DFT results

Q: What does r²SCAN give for Rb3Cs3Cd6AsP5 [P31m]?
A: The cell volume V (Z = 1) is 572.7 Å³ and the volume per atom is 31.82 Å³.

Q: What does HSE06 give for chalcopyrite CuGaS2 [I-42d]?
A: The cell volume V is 303.2 Å³, the number of atoms in the cell is 16 and the volume per atom is 18.95 Å³.

Task: estimate the PW91 result for CsSr2AsCl2 [P-6m2].
Answer: cell volume V (Z = 1) 210.2 Å³

Task: estimate the r²SCAN+rVV10 result for Zn2AlO2(AsO4) [Cmcm].
Answer: cell volume V (Z = 8) 835.2 Å³ and volume per atom 10.44 Å³

Task: estimate the AM05 result for Rh3InGaS2 [R-3m].
Answer: cell volume V (hexagonal axes, Z = 3) 346.4 Å³ and volume per atom 16.49 Å³

Q: What does r²SCAN+U+rVV10 give for KHgCrCl6 [P-31c]?
A: The cell volume V (18 atoms) is 490.1 Å³.

Q: What does GGA-PBEsol give for MnPd2Pt [P4/mmm]?
A: The cell volume V is 57.24 Å³, the number of formula units Z is 1 and the volume per atom is 14.31 Å³.

Task: estimate the r²SCAN result for BaSrZrO4 [Pmmn].
Answer: cell volume V 900.5 Å³, number of atoms in the cell 56 and volume per atom 16.08 Å³

Task: estimate the GGA-PBEsol result for MgHg3SeTe2S [Pm].
Answer: cell volume V 241.2 Å³, number of atoms in the cell 8 and volume per atom 30.15 Å³

Task: estimate the r²SCAN result for Sr2NF [Fd-3m].
Answer: cell volume V 1206 Å³ and number of atoms in the cell 64

Task: estimate the r²SCAN result for Sc2InY3N6 [P-3m1].
Answer: cell volume V 158.9 Å³ and number of atoms in the cell 12

Task: estimate the r²SCAN+rVV10 result for TiSn3O8 [Immm].
Answer: cell volume V (Z = 2) 278.4 Å³ and volume per atom 11.60 Å³

Task: estimate the r²SCAN+D3(BJ)-ATM result for Zr2S2SeTe [Pm].
Answer: cell volume V (6 atoms) 155.8 Å³

Task: estimate the GGA-PBEsol result for YNbV5Sn6 [Cmm2].
Answer: cell volume V 486.7 Å³ and number of atoms in the cell 26

Task: estimate the MACE-MPA-0 (machine-learned potential) result for K4Ba4As3P [P-43m].
Answer: cell volume V 466.3 Å³, number of formula units Z 1 and volume per atom 38.86 Å³

Task: estimate the r²SCAN+U result for Cu3Co(OH)6Cl2 [P21].
Answer: cell volume V (36 atoms) 378.7 Å³

Q: What does GFN1-xTB (tight binding) give for Co3PtSi8 [Pmmm]?
A: The cell volume V (Z = 1) is 175.2 Å³.

Q: What does r²SCAN give for HfCoZnAl [F-43m]?
A: The cell volume V is 233.8 Å³, the number of formula units Z is 4 and the volume per atom is 14.61 Å³.

Q: What does r²SCAN give for Mn5Fe3 [Cmmm]?
A: The cell volume V is 202.6 Å³ and the number of formula units Z is 2.

Q: What does HSE06 give for Ti2Ta2O9 [C2/m]?
A: The cell volume V is 328.6 Å³, the number of formula units Z is 2 and the volume per atom is 12.64 Å³.

Q: What does GFN1-xTB (tight binding) give for SnGeC14 [P-4m2]?
A: The cell volume V is 116.9 Å³, the number of formula units Z is 1 and the volume per atom is 7.306 Å³.

Task: estimate the HSE06 result for NbMoGa6 [P4/mmm].
Answer: cell volume V (8 atoms) 123.1 Å³

Task: estimate the MACE-MPA-0 (machine-learned potential) result for CoPtCu5 [Cm].
Answer: cell volume V (14 atoms) 176.5 Å³ and volume per atom 12.61 Å³

Q: What does RPBE give for NiCuAl [I4mm]?
A: The cell volume V is 75.29 Å³, the number of atoms in the cell is 6 and the volume per atom is 12.55 Å³.